Crystal  Space group  Functional  Result
SrCu$_6$As$_4$  I4/mmm  r2SCAN  electron occupation of the 3d subshell per copper atom 9.7; band center ε_3d − E$_F$ of occupied Cu states -3.07 eV; electron occupation of the 4s subshell per arsenic atom 1.7; band center ε_4s − E$_F$ of occupied As states -11.73 eV; electron occupation of the 4p subshell per arsenic atom 4.2; band center ε_4p − E$_F$ of occupied As states -3.93 eV
TaNi$_{14}$Cu  P4/mmm  r2SCAN  electron occupation of the 5d subshell per tantalum atom 4.2; band center ε_5d − E$_F$ of occupied Ta states -3.65 eV; electron occupation of the 3d subshell per nickel atom 8.8; band center ε_3d − E$_F$ of occupied Ni states -2.20 eV; electron occupation of the 3d subshell per copper atom 9.7; band center ε_3d − E$_F$ of occupied Cu states -2.81 eV
BaCaMg$_2$Ag$_4$  R$\bar{3}$m  r2SCAN  electron occupation of the 5p subshell per barium atom 6.0; band center ε_5p − E$_F$ of occupied Ba states -14.21 eV; electron occupation of the 4d subshell per silver atom 9.9; band center ε_4d − E$_F$ of occupied Ag states -5.16 eV
Ca$_3$AgAu$_2$  Cmmm  r2SCAN  electron occupation of the 4d subshell per silver atom 9.9; band center ε_4d − E$_F$ of occupied Ag states -5.10 eV; electron occupation of the 5d subshell per gold atom 9.9; band center ε_5d − E$_F$ of occupied Au states -4.72 eV
WNi$_9$Si$_2$  P4/mmm  r2SCAN  electron occupation of the 5d subshell per tungsten atom 5.1; band center ε_5d − E$_F$ of occupied W states -4.25 eV; electron occupation of the 3d subshell per nickel atom 8.8; band center ε_3d − E$_F$ of occupied Ni states -2.60 eV; electron occupation of the 3p subshell per silicon atom 3.1; band center ε_3p − E$_F$ of occupied Si states -5.29 eV
SrNiGa3  Cmcm  r2SCAN  electron occupation of the 3d subshell per nickel atom 8.9; band center ε_3d − E$_F$ of occupied Ni states -1.75 eV; electron occupation of the 4s subshell per gallium atom 1.2; band center ε_4s − E$_F$ of occupied Ga states -6.15 eV; electron occupation of the 4p subshell per gallium atom 2.3; band center ε_4p − E$_F$ of occupied Ga states -2.85 eV
Ag3Au4Ge  I4/mmm  r2SCAN  electron occupation of the 4d subshell per silver atom 9.9; band center ε_4d − E$_F$ of occupied Ag states -4.71 eV; electron occupation of the 5d subshell per gold atom 9.7; band center ε_5d − E$_F$ of occupied Au states -4.47 eV; electron occupation of the 4s subshell per germanium atom 1.8; band center ε_4s − E$_F$ of occupied Ge states -8.19 eV
MnPd$_5$Au$_6$  Immm  r2SCAN  electron occupation of the 3d subshell per manganese atom 5.4; band center ε_3d − E$_F$ of occupied Mn states -3.40 eV; electron occupation of the 4d subshell per palladium atom 9.5; band center ε_4d − E$_F$ of occupied Pd states -2.20 eV; electron occupation of the 5d subshell per gold atom 9.7; band center ε_5d − E$_F$ of occupied Au states -4.28 eV
Ag$_3$SeS  C2/m  r2SCAN  electron occupation of the 4d subshell per silver atom 9.8; band center ε_4d − E$_F$ of occupied Ag states -3.69 eV; electron occupation of the 4p subshell per selenium atom 4.7; band center ε_4p − E$_F$ of occupied Se states -2.72 eV; electron occupation of the 3p subshell per sulfur atom 4.9; band center ε_3p − E$_F$ of occupied S states -2.93 eV
LiAc2BiO6  P21/c  r2SCAN  electron occupation of the 6s subshell per bismuth atom 0.9; occupied Bi 6s band centre relative to the VBM -8.24 eV; electron occupation of the 6p subshell per bismuth atom 1.1; occupied Bi 6p band centre relative to the VBM -3.59 eV; electron occupation of the 6d subshell per actinium atom 1.1; occupied Ac 6d band centre relative to the VBM -2.02 eV
HgIn$_4$I$_2$Br$_2$  C2/m  r2SCAN+rVV10  electron occupation of the 5d subshell per mercury atom 9.9; occupied Hg 5d band centre relative to the VBM -7.34 eV; electron occupation of the 5s subshell per indium atom 1.8; occupied In 5s band centre relative to the VBM -4.24 eV; electron occupation of the 5p subshell per indium atom 1.2; electron occupation of the 5p subshell per iodine atom 5.2
Y10NiCd3  P63/mmc  r2SCAN  electron occupation of the 4d subshell per yttrium atom 2.2; band center ε_4d − E$_F$ of occupied Y states -1.17 eV; electron occupation of the 3d subshell per nickel atom 8.8; band center ε_3d − E$_F$ of occupied Ni states -2.33 eV; electron occupation of the 4d subshell per cadmium atom 9.9; band center ε_4d − E$_F$ of occupied Cd states -8.78 eV
MgGaAs  C2  r2SCAN  electron occupation of the 4s subshell per gallium atom 1.2; occupied Ga 4s band centre relative to the VBM -6.56 eV; electron occupation of the 4p subshell per gallium atom 2.0; electron occupation of the 4s subshell per arsenic atom 1.7; occupied As 4s band centre relative to the VBM -11.18 eV; electron occupation of the 4p subshell per arsenic atom 4.4
SrMnB$_2$O$_5$  Pbca  r2SCAN+U  electron occupation of the 3d subshell per manganese atom 5.2; occupied Mn 3d band centre relative to the VBM -2.10 eV; electron occupation of the 2p subshell per boron atom 1.1; occupied B 2p band centre relative to the VBM -5.67 eV; electron occupation of the 2p subshell per oxygen atom 5.1; occupied O 2p band centre relative to the VBM -3.88 eV
LaPuO$_5$  C2/c  r2SCAN+U  electron occupation of the 5f subshell per plutonium atom 4.7; occupied Pu 5f band centre relative to the VBM -1.80 eV; electron occupation of the 2p subshell per oxygen atom 4.5; occupied O 2p band centre relative to the VBM -2.01 eV
Ba2BiIr3O12  C2/m, No. 12  r2SCAN  electron occupation of the 5d subshell per iridium atom 6.2; band center ε_5d − E$_F$ of occupied Ir states -4.46 eV; electron occupation of the 2p subshell per oxygen atom 4.9; band center ε_2p − E$_F$ of occupied O states -3.49 eV
LaMn$_4$Al$_8$  I4/mmm  r2SCAN  electron occupation of the 5d subshell per lanthanum atom 2.6; band center ε_5d − E$_F$ of occupied La states -2.54 eV; electron occupation of the 4f subshell per lanthanum atom 0.2; band center ε_4f − E$_F$ of occupied La states -1.48 eV; electron occupation of the 3d subshell per manganese atom 5.8; band center ε_3d − E$_F$ of occupied Mn states -2.48 eV
Ca$_2$Ag$_5$Al$_5$  Amm2  r2SCAN  electron occupation of the 4d subshell per silver atom 9.8; band center ε_4d − E$_F$ of occupied Ag states -5.61 eV; electron occupation of the 3p subshell per aluminum atom 2.7; band center ε_3p − E$_F$ of occupied Al states -3.24 eV
LuNi$_4$As$_2$  P4$_2$/mnm  r2SCAN  electron occupation of the 5d subshell per lutetium atom 2.5; electron occupation of the 4f subshell per lutetium atom 14; band center ε_4f − E$_F$ of occupied Lu states -5.13 eV; electron occupation of the 3d subshell per nickel atom 8.9; band center ε_3d − E$_F$ of occupied Ni states -2.03 eV; electron occupation of the 4s subshell per arsenic atom 1.5
Zr$_3$Au$_4$Ga$_2$  C2/m  r2SCAN  electron occupation of the 4p subshell per gallium atom 2.6; band center ε_4p − E$_F$ of occupied Ga states -3.37 eV
LiMnIn4S8  Cm  r2SCAN  electron occupation of the 3d subshell per manganese atom 5.2; band center ε_3d − E$_F$ of occupied Mn states -3.44 eV; electron occupation of the 5s subshell per indium atom 0.9; band center ε_5s − E$_F$ of occupied In states -6.64 eV; electron occupation of the 5p subshell per indium atom 1.5; electron occupation of the 3p subshell per sulfur atom 4.7
BiSn$_2$Cl$_7$  C2/c  r2SCAN+rVV10  electron occupation of the 6s subshell per bismuth atom 2.0; occupied Bi 6s band centre relative to the VBM -9.60 eV; electron occupation of the 6p subshell per bismuth atom 1.8; electron occupation of the 5s subshell per tin atom 1.9; occupied Sn 5s band centre relative to the VBM -4.09 eV; electron occupation of the 5p subshell per tin atom 1.4
Rb3Er(PO4)2  P-3m1  r2SCAN  electron occupation of the 4p subshell per rubidium atom 6.0; occupied Rb 4p band centre relative to the VBM -9.05 eV; electron occupation of the 5d subshell per erbium atom 1.3; occupied Er 5d band centre relative to the VBM -3.73 eV; electron occupation of the 3p subshell per phosphorus atom 1.1; occupied P 3p band centre relative to the VBM -4.68 eV
Sc$_2$Pt$_3$Ge$_2$  Pbam  r2SCAN  electron occupation of the 3d subshell per scandium atom 1.9; band center ε_3d − E$_F$ of occupied Sc states -2.63 eV; electron occupation of the 5d subshell per platinum atom 8.9; band center ε_5d − E$_F$ of occupied Pt states -4.01 eV; electron occupation of the 4s subshell per germanium atom 1.4; band center ε_4s − E$_F$ of occupied Ge states -9.81 eV
CoPtSbO6  P-31c  r2SCAN+U  electron occupation of the 3d subshell per cobalt atom 7.1; band center ε_3d − E$_F$ of occupied Co states -3.01 eV; electron occupation of the 5d subshell per platinum atom 7.4; band center ε_5d − E$_F$ of occupied Pt states -4.16 eV; electron occupation of the 5s subshell per antimony atom 0.7; band center ε_5s − E$_F$ of occupied Sb states -8.31 eV
Ta5W4Ru  P4/mmm  r2SCAN  electron occupation of the 5d subshell per tantalum atom 3.9; band center ε_5d − E$_F$ of occupied Ta states -2.45 eV; electron occupation of the 5d subshell per tungsten atom 5.0; band center ε_5d − E$_F$ of occupied W states -2.17 eV; electron occupation of the 4d subshell per ruthenium atom 7.3; band center ε_4d − E$_F$ of occupied Ru states -3.22 eV
V$_2$W$_3$Mo$_4$  P$\bar{3}$m1  r2SCAN  electron occupation of the 3d subshell per vanadium atom 3.8; band center ε_3d − E$_F$ of occupied V states -1.88 eV; electron occupation of the 5d subshell per tungsten atom 4.9; band center ε_5d − E$_F$ of occupied W states -2.84 eV; electron occupation of the 4d subshell per molybdenum atom 5.3; band center ε_4d − E$_F$ of occupied Mo states -2.64 eV
MgPtGe  F$\bar{4}$3m  r2SCAN  electron occupation of the 5d subshell per platinum atom 9.2; band center ε_5d − E$_F$ of occupied Pt states -3.68 eV; electron occupation of the 4s subshell per germanium atom 1.6; band center ε_4s − E$_F$ of occupied Ge states -8.70 eV; electron occupation of the 4p subshell per germanium atom 3.1; band center ε_4p − E$_F$ of occupied Ge states -3.38 eV
Sb$_3$Te$_2$S$_8$  C2/m  r2SCAN+rVV10  electron occupation of the 3p subshell per sulfur atom 4.5; band center ε_3p − E$_F$ of occupied S states -3.73 eV
Ti2FeRu4RhB2  P2/m  r2SCAN  electron occupation of the 4d subshell per rhodium atom 8.2; band center ε_4d − E$_F$ of occupied Rh states -3.24 eV; electron occupation of the 2p subshell per boron atom 2.5; band center ε_2p − E$_F$ of occupied B states -4.41 eV
phenakite-type LiZnPO$_4$  -  r2SCAN  electron occupation of the 3d subshell per zinc atom 9.9; occupied Zn 3d band centre relative to the VBM -3.84 eV; electron occupation of the 3p subshell per phosphorus atom 1.0; occupied P 3p band centre relative to the VBM -5.03 eV; electron occupation of the 2p subshell per oxygen atom 5.2; occupied O 2p band centre relative to the VBM -2.76 eV
HfCuSiAs  P4/nmm  r2SCAN  electron occupation of the 4s subshell per arsenic atom 1.5; band center ε_4s − E$_F$ of occupied As states -12.36 eV; electron occupation of the 4p subshell per arsenic atom 3.9; band center ε_4p − E$_F$ of occupied As states -4.41 eV